formula, symmetry, theory, result
strontium dinitrate, No. 205, r2SCAN, volume of the conventional unit cell 469.1 Å³; number of atoms in the cell 36; volume per atom 13.03 Å³
Ti5LaSr3NaO15, No. 121, r2SCAN, volume of the conventional unit cell (100 atoms) 1177 Å³
Cu2Sr4O7, No. 14, r2SCAN, volume of the conventional unit cell (26 atoms) 359.6 Å³; volume per atom 13.83 Å³
LaB2C, R-3m, PBEsol, volume of the conventional unit cell (hexagonal axes) 452.8 Å³; number of atoms in the cell 36; volume per atom 12.58 Å³
Sr2TiRuO6, I4/m, r2SCAN, volume of the conventional unit cell 241.0 Å³; number of atoms in the cell 20; volume per atom 12.05 Å³
EuZnH4, I41/a, r2SCAN, volume of the conventional unit cell 281.0 Å³; number of formula units Z 4
LiCaSb, Pnma, r2SCAN+rVV10, volume of the conventional unit cell 290.9 Å³; number of formula units Z 4
SnCdSTe, No. 25, MS0, volume of the conventional unit cell 111.2 Å³; number of formula units Z 1; volume per atom 27.80 Å³
LiZnAs, P4/nmm, PET-MAD-S 1.6 (machine-learned potential), volume of the conventional unit cell 103.1 Å³; number of formula units Z 2
rock-salt baria, -, optB88-vdW, volume of the conventional unit cell 176.8 Å³; number of formula units Z 4
Ta4ReAs4, I4/m, r2SCAN, volume of the conventional unit cell (18 atoms) 324.0 Å³
MoNb2ZrN4, No. 164, PBEsol, volume of the conventional unit cell 86.03 Å³; number of formula units Z 1; volume per atom 10.75 Å³
Hg2SeTe, No. 160, PBE, "volume of the conventional unit cell (hexagonal axes, 12 atoms) 405.1 Å³"
TaLuLa2O7, No. 65, SevenNet-0+D3(BJ) (machine-learned potential), volume of the conventional unit cell 317.4 Å³; number of atoms in the cell 22
Sn3SiS8, No. 166, PET-OMAD-S (machine-learned potential), "volume of the conventional unit cell (hexagonal axes, 36 atoms) 777.7 Å³"
In37Sc47Li6Cs6Te96, No. 164, r2SCAN+rVV10, volume of the conventional unit cell 5850 Å³; number of formula units Z 1